Calculated properties

Crystal, Space group, Method, Unit cell volume [Å³], Number of atoms in the cell
tetragonal KLi₂VO₄, I4̄2m, MS2, 199.0, 16